| compound | symmetry | case | functional | remark | result |
|---|---|---|---|---|---|
| Ba2Ti6O11N2 | Cm | electrons | HSE06 with spin–orbit coupling | - | Seebeck coefficient (1e+18 cm⁻³ doping, 300 K) -640 uV/K; Seebeck coefficient (1e+19 cm⁻³ doping, 300 K) -442 uV/K; Seebeck coefficient (1e+20 cm⁻³ doping, 300 K) -250 uV/K; Seebeck coefficient (1e+21 cm⁻³ doping, 300 K) -89 uV/K |
| Sc₂Te₃ | #70 | electrons | HSE06 with spin–orbit coupling | - | Seebeck coefficient (1e+18 cm⁻³ doping, 300 K) -479 uV/K; Seebeck coefficient (1e+19 cm⁻³ doping, 300 K) -294 uV/K; Seebeck coefficient (1e+20 cm⁻³ doping, 300 K) -120 uV/K; Seebeck coefficient (1e+21 cm⁻³ doping, 300 K) -30 uV/K |
| GeSb2Se4 | R3m | electrons | r2SCAN with spin–orbit coupling | The undoped crystal's own electrons and holes change the coefficient by 10 μV/K or more up to 10¹⁹ per cm³ at 300 K, up to 10²⁰ at 600 K and up to 10²⁰ at 900 K, and the second set's often at heavier doping and lower temperature too. Those values, of which some even have their sign reversed, hang on the gap, and on giving electrons and holes the same relaxation time. r2SCAN usually makes a gap too narrow. HSE06 gives these bands a gap of 0.08 eV | Seebeck coefficient (1e+18 cm⁻³ doping, 300 K) 10 uV/K; Seebeck coefficient (1e+19 cm⁻³ doping, 300 K) -86 uV/K; Seebeck coefficient (1e+20 cm⁻³ doping, 300 K) -74 uV/K; Seebeck coefficient (1e+21 cm⁻³ doping, 300 K) -35 uV/K |
| ZnIn2TeS3 | P1 | electrons | r2SCAN with spin–orbit coupling | - | Seebeck coefficient (1e+18 cm⁻³ doping, 300 K) -290 uV/K; Seebeck coefficient (1e+19 cm⁻³ doping, 300 K) -117 uV/K; Seebeck coefficient (1e+20 cm⁻³ doping, 300 K) -32 uV/K |
| AlScSr₂S₅ | #36 | electrons | r2SCAN with spin–orbit coupling | - | Seebeck coefficient (1e+18 cm⁻³ doping, 300 K) -471 uV/K; Seebeck coefficient (1e+19 cm⁻³ doping, 300 K) -278 uV/K; Seebeck coefficient (1e+20 cm⁻³ doping, 300 K) -116 uV/K |
| AlInS₃ | #36 | holes | HSE06 with spin–orbit coupling | - | Seebeck coefficient (1e+18 cm⁻³ doping, 300 K) 660 uV/K; Seebeck coefficient (1e+19 cm⁻³ doping, 300 K) 462 uV/K; Seebeck coefficient (1e+20 cm⁻³ doping, 300 K) 268 uV/K; Seebeck coefficient (1e+21 cm⁻³ doping, 300 K) 94 uV/K |
| In₂CaO₄ | #62 | electrons | r2SCAN with spin–orbit coupling | - | Seebeck coefficient (1e+18 cm⁻³ doping, 300 K) -331 uV/K; Seebeck coefficient (1e+19 cm⁻³ doping, 300 K) -150 uV/K; Seebeck coefficient (1e+20 cm⁻³ doping, 300 K) -41 uV/K |
| SnAg₂SrS₄ | #23 | electrons | r2SCAN with spin–orbit coupling | The undoped crystal's own electrons and holes change the coefficient by 10 μV/K or more up to 10¹⁸ per cm³ at 900 K, and the second set's often at heavier doping and lower temperature too. Those values hang on the gap, and on giving electrons and holes the same relaxation time. r2SCAN usually makes a gap too narrow. HSE06 gives these bands a gap of 1.11 eV | Seebeck coefficient (1e+18 cm⁻³ doping, 300 K) -347 uV/K; Seebeck coefficient (1e+19 cm⁻³ doping, 300 K) -164 uV/K; Seebeck coefficient (1e+20 cm⁻³ doping, 300 K) -47 uV/K |
| Pd₁₀Mg₅Si₁₆ | #216 | electrons | HSE06 with spin–orbit coupling | - | Seebeck coefficient (1e+18 cm⁻³ doping, 300 K) -77 uV/K; Seebeck coefficient (1e+19 cm⁻³ doping, 300 K) -77 uV/K; Seebeck coefficient (1e+20 cm⁻³ doping, 300 K) -75 uV/K; Seebeck coefficient (1e+21 cm⁻³ doping, 300 K) -36 uV/K |
| Ca₆GeO₈ | #225 | holes | r2SCAN with spin–orbit coupling | - | Seebeck coefficient (1e+18 cm⁻³ doping, 300 K) 751 uV/K; Seebeck coefficient (1e+19 cm⁻³ doping, 300 K) 553 uV/K; Seebeck coefficient (1e+20 cm⁻³ doping, 300 K) 356 uV/K; Seebeck coefficient (1e+21 cm⁻³ doping, 300 K) 168 uV/K |
| AlCd₂AgTe₄ | #121 | holes | r2SCAN with spin–orbit coupling | - | Seebeck coefficient (1e+18 cm⁻³ doping, 300 K) 466 uV/K; Seebeck coefficient (1e+19 cm⁻³ doping, 300 K) 278 uV/K; Seebeck coefficient (1e+20 cm⁻³ doping, 300 K) 125 uV/K; Seebeck coefficient (1e+21 cm⁻³ doping, 300 K) 39 uV/K |
| ordered Mg₀.₂Cd₀.₈Te | #119 | electrons | r2SCAN with spin–orbit coupling | - | Seebeck coefficient (1e+18 cm⁻³ doping, 300 K) -224 uV/K; Seebeck coefficient (1e+19 cm⁻³ doping, 300 K) -77 uV/K; Seebeck coefficient (1e+20 cm⁻³ doping, 300 K) -21 uV/K |
| CaNb2O4 | Pbcm | electrons | HSE06 with spin–orbit coupling | - | Seebeck coefficient (1e+18 cm⁻³ doping, 300 K) -609 uV/K; Seebeck coefficient (1e+19 cm⁻³ doping, 300 K) -412 uV/K; Seebeck coefficient (1e+20 cm⁻³ doping, 300 K) -228 uV/K; Seebeck coefficient (1e+21 cm⁻³ doping, 300 K) -80 uV/K |
| BaCaSi | Pnma | holes | HSE06 with spin–orbit coupling | - | Seebeck coefficient (1e+18 cm⁻³ doping, 300 K) 602 uV/K; Seebeck coefficient (1e+19 cm⁻³ doping, 300 K) 403 uV/K; Seebeck coefficient (1e+20 cm⁻³ doping, 300 K) 206 uV/K; Seebeck coefficient (1e+21 cm⁻³ doping, 300 K) 67 uV/K |
| Ba3Si6O12N2 | P-3 | electrons | HSE06 with spin–orbit coupling | - | Seebeck coefficient (1e+18 cm⁻³ doping, 300 K) -400 uV/K; Seebeck coefficient (1e+19 cm⁻³ doping, 300 K) -210 uV/K; Seebeck coefficient (1e+20 cm⁻³ doping, 300 K) -67 uV/K |
| TeSe₂ | #166 | electrons | HSE06 with spin–orbit coupling | - | Seebeck coefficient (1e+18 cm⁻³ doping, 300 K) -195 uV/K; Seebeck coefficient (1e+19 cm⁻³ doping, 300 K) -71 uV/K; Seebeck coefficient (1e+20 cm⁻³ doping, 300 K) -25 uV/K |
| ordered Cd₀.₁₂₅Zn₀.₈₇₅Se | #216 | electrons | HSE06 with spin–orbit coupling | - | Seebeck coefficient (1e+18 cm⁻³ doping, 300 K) -239 uV/K; Seebeck coefficient (1e+19 cm⁻³ doping, 300 K) -85 uV/K; Seebeck coefficient (1e+20 cm⁻³ doping, 300 K) -22 uV/K |
| HfS₂ | #166 | electrons | r2SCAN with spin–orbit coupling | The undoped crystal's own electrons and holes change the coefficient by 10 μV/K or more up to 10¹⁸ per cm³ at 900 K, and the second set's often at heavier doping and lower temperature too. Those values hang on the gap, and on giving electrons and holes the same relaxation time. r2SCAN usually makes a gap too narrow. HSE06 gives these bands a gap of 1.75 eV | Seebeck coefficient (1e+18 cm⁻³ doping, 300 K) -546 uV/K; Seebeck coefficient (1e+19 cm⁻³ doping, 300 K) -349 uV/K; Seebeck coefficient (1e+20 cm⁻³ doping, 300 K) -165 uV/K; Seebeck coefficient (1e+21 cm⁻³ doping, 300 K) -47 uV/K |
| HP-KB₃O₅ | - | electrons | r2SCAN with spin–orbit coupling | - | Seebeck coefficient (1e+18 cm⁻³ doping, 300 K) -437 uV/K; Seebeck coefficient (1e+19 cm⁻³ doping, 300 K) -243 uV/K; Seebeck coefficient (1e+20 cm⁻³ doping, 300 K) -86 uV/K |
| ZrS₂ | #166 | holes | r2SCAN with spin–orbit coupling | The undoped crystal's own electrons and holes change the coefficient by 10 μV/K or more up to 10¹⁸ per cm³ at 900 K, and the second set's often at heavier doping and lower temperature too. Those values hang on the gap, and on giving electrons and holes the same relaxation time. r2SCAN usually makes a gap too narrow. HSE06 gives these bands a gap of 1.62 eV | Seebeck coefficient (1e+18 cm⁻³ doping, 300 K) 593 uV/K; Seebeck coefficient (1e+19 cm⁻³ doping, 300 K) 395 uV/K; Seebeck coefficient (1e+20 cm⁻³ doping, 300 K) 196 uV/K; Seebeck coefficient (1e+21 cm⁻³ doping, 300 K) 51 uV/K |
| Nb₃ZrO₆ | #148 | holes | HSE06 with spin–orbit coupling | - | Seebeck coefficient (1e+18 cm⁻³ doping, 300 K) 624 uV/K; Seebeck coefficient (1e+19 cm⁻³ doping, 300 K) 426 uV/K; Seebeck coefficient (1e+20 cm⁻³ doping, 300 K) 233 uV/K; Seebeck coefficient (1e+21 cm⁻³ doping, 300 K) 75 uV/K |
| V₂ScAgO₇ | #5 | holes | r2SCAN with spin–orbit coupling | - | Seebeck coefficient (1e+18 cm⁻³ doping, 300 K) 636 uV/K; Seebeck coefficient (1e+19 cm⁻³ doping, 300 K) 438 uV/K; Seebeck coefficient (1e+20 cm⁻³ doping, 300 K) 246 uV/K; Seebeck coefficient (1e+21 cm⁻³ doping, 300 K) 91 uV/K |
| tetragonal TlInTe2 | I4/mcm | electrons | HSE06 with spin–orbit coupling | - | Seebeck coefficient (1e+18 cm⁻³ doping, 300 K) -482 uV/K; Seebeck coefficient (1e+19 cm⁻³ doping, 300 K) -288 uV/K; Seebeck coefficient (1e+20 cm⁻³ doping, 300 K) -123 uV/K; Seebeck coefficient (1e+21 cm⁻³ doping, 300 K) -31 uV/K |
| AlLi₅S₄ | #11 | holes | HSE06 with spin–orbit coupling | - | Seebeck coefficient (1e+18 cm⁻³ doping, 300 K) 547 uV/K; Seebeck coefficient (1e+19 cm⁻³ doping, 300 K) 349 uV/K; Seebeck coefficient (1e+20 cm⁻³ doping, 300 K) 162 uV/K; Seebeck coefficient (1e+21 cm⁻³ doping, 300 K) 45 uV/K |
| SmTlS₂ | #166 | electrons | r2SCAN with spin–orbit coupling | - | Seebeck coefficient (1e+18 cm⁻³ doping, 300 K) -660 uV/K; Seebeck coefficient (1e+19 cm⁻³ doping, 300 K) -462 uV/K; Seebeck coefficient (1e+20 cm⁻³ doping, 300 K) -267 uV/K; Seebeck coefficient (1e+21 cm⁻³ doping, 300 K) -94 uV/K |
| Cu3VO4 | I-42m | electrons | r2SCAN with spin–orbit coupling | The undoped crystal's own electrons and holes change the coefficient by 10 μV/K or more up to 10¹⁹ per cm³ at 600 K and up to 10¹⁹ at 900 K, and the second set's often at heavier doping and lower temperature too. Those values hang on the gap, and on giving electrons and holes the same relaxation time. r2SCAN usually makes a gap too narrow. HSE06 gives these bands a gap of 1.79 eV | Seebeck coefficient (1e+18 cm⁻³ doping, 300 K) -427 uV/K; Seebeck coefficient (1e+19 cm⁻³ doping, 300 K) -234 uV/K; Seebeck coefficient (1e+20 cm⁻³ doping, 300 K) -81 uV/K; Seebeck coefficient (1e+21 cm⁻³ doping, 300 K) -28 uV/K |
| Ca5Si3 | I4/mcm | holes | r2SCAN with spin–orbit coupling | The undoped crystal's own electrons and holes change the coefficient by 10 μV/K or more up to 10²¹ per cm³ at 300 K, up to 10²¹ at 600 K and up to 10²¹ at 900 K, and the second set's often at heavier doping and lower temperature too. Those values, of which some even have their sign reversed, hang on the overlap, and on giving electrons and holes the same relaxation time. r2SCAN can close a real gap. HSE06 gives these bands no gap | Seebeck coefficient (1e+18 cm⁻³ doping, 300 K) 6 uV/K; Seebeck coefficient (1e+19 cm⁻³ doping, 300 K) 7 uV/K; Seebeck coefficient (1e+20 cm⁻³ doping, 300 K) 18 uV/K; Seebeck coefficient (1e+21 cm⁻³ doping, 300 K) 56 uV/K |
| double perovskite TbNaCs₂Cl₆ | - | electrons | r2SCAN with spin–orbit coupling | - | Seebeck coefficient (1e+18 cm⁻³ doping, 300 K) -619 uV/K; Seebeck coefficient (1e+19 cm⁻³ doping, 300 K) -422 uV/K; Seebeck coefficient (1e+20 cm⁻³ doping, 300 K) -232 uV/K; Seebeck coefficient (1e+21 cm⁻³ doping, 300 K) -92 uV/K |
| MgCdGe2As4 | I-4 | holes | r2SCAN with spin–orbit coupling | The undoped crystal's own electrons and holes change the coefficient by 10 μV/K or more up to 10¹⁸ per cm³ at 900 K, and the second set's often at heavier doping and lower temperature too. Those values hang on the gap, and on giving electrons and holes the same relaxation time. r2SCAN usually makes a gap too narrow. HSE06 gives these bands a gap of 1.10 eV | Seebeck coefficient (1e+18 cm⁻³ doping, 300 K) 383 uV/K; Seebeck coefficient (1e+19 cm⁻³ doping, 300 K) 217 uV/K; Seebeck coefficient (1e+20 cm⁻³ doping, 300 K) 114 uV/K; Seebeck coefficient (1e+21 cm⁻³ doping, 300 K) 44 uV/K |
| RuScP | #189 | electrons | r2SCAN with spin–orbit coupling | The undoped crystal's own electrons and holes change the coefficient by 10 μV/K or more up to 10²¹ per cm³ at 300 K, up to 10²¹ at 600 K and up to 10²¹ at 900 K, and the second set's often at heavier doping and lower temperature too. Those values, of which some even have their sign reversed, hang on the overlap, and on giving electrons and holes the same relaxation time. r2SCAN can close a real gap. HSE06 gives these bands no gap | Seebeck coefficient (1e+18 cm⁻³ doping, 300 K) -1 uV/K; Seebeck coefficient (1e+19 cm⁻³ doping, 300 K) -1 uV/K; Seebeck coefficient (1e+20 cm⁻³ doping, 300 K) -1 uV/K; Seebeck coefficient (1e+21 cm⁻³ doping, 300 K) 0 uV/K |
| Bi2O2Se | C2/c | holes | r2SCAN with spin–orbit coupling | The undoped crystal's own electrons and holes change the coefficient by 10 μV/K or more up to 10¹⁸ per cm³ at 900 K, and the second set's often at heavier doping and lower temperature too. Those values hang on the gap, and on giving electrons and holes the same relaxation time. r2SCAN usually makes a gap too narrow. HSE06 gives these bands a gap of 1.41 eV | Seebeck coefficient (1e+18 cm⁻³ doping, 300 K) 662 uV/K; Seebeck coefficient (1e+19 cm⁻³ doping, 300 K) 465 uV/K; Seebeck coefficient (1e+20 cm⁻³ doping, 300 K) 275 uV/K; Seebeck coefficient (1e+21 cm⁻³ doping, 300 K) 123 uV/K |
| La₂SiO₄CN₂ | #14 | electrons | r2SCAN with spin–orbit coupling | The electrons are so heavy that they may hop rather than move in bands, which the calculation assumes | Seebeck coefficient (1e+18 cm⁻³ doping, 300 K) -782 uV/K; Seebeck coefficient (1e+19 cm⁻³ doping, 300 K) -583 uV/K; Seebeck coefficient (1e+20 cm⁻³ doping, 300 K) -385 uV/K; Seebeck coefficient (1e+21 cm⁻³ doping, 300 K) -185 uV/K |